Computed values

With GW (G0W0 from r²SCAN), we obtain for GaMg2AgTe4 in I-42m a calculated smallest direct gap of 2.487 eV. Calculations on Nb3Co2Al3 in P-62m (on the lattice of Nb3Co2In3) with PET-OMat-S (machine-learned potential) yield a lowest optical phonon at the zone centre (negative if imaginary) of 82.40 cm⁻¹. Calculations on ushkovite (MgFe2(PO4)2(OH)2·8H2O) with r²SCAN+U yield an elastic constant (C11) of 129 GPa, an elastic constant (C12) of 29.9 GPa, an elastic constant (C13) of 41.1 GPa, an elastic constant (C22) of 104 GPa, an elastic constant (C23) of 20.2 GPa and an elastic constant (C33) of 91.7 GPa. With r²SCAN with HSE06's shift, we obtain for amorphous In58Zn37Ga5 oxide (remark: a learned potential made the glass) a refractive index at 633 nm of 2.139. Calculations on IrYH3 in Cmcm with r²SCAN yield an energy of formation of -0.72 eV per atom. With r²SCAN with spin–orbit coupling, we obtain for Pd14PtIn in Amm2 a spin magnetisation of 0.21 T. With r²SCAN, we obtain for Dy3LaS6 in P21/m (at 300 K) a lattice thermal conductivity (a) of 2.5 W/(m K), a lattice thermal conductivity (b) of 4.2 W/(m K) and a lattice thermal conductivity (c) of 3.3 W/(m K). With r²SCAN+U, we obtain for MoVCrO7 in P-1 (at 300 K) a cubic forces at classical thermal displacements percent of harmonic of 14. Calculations on Cu16SiB15NSe31 in P1 with r²SCANh yield an energy of formation of -0.24 eV per atom. Calculations on O_{i} in inverse spinel SnZn2O4 in P4122 with r²SCAN with HSE06 band edges (remark: further charges may be stable) yield an emission width at 300 K (electron capture at charge +1) of 0.55 eV. With r²SCAN+D3(BJ), we obtain for SbGaS3 in R3m an energy of formation of -0.49 eV per atom. With r²SCAN, we obtain for Ca2Mn2Ni15 in R-3m a magnetisation of 0.79 T and a spin polarisation at Fermi level of -67 %.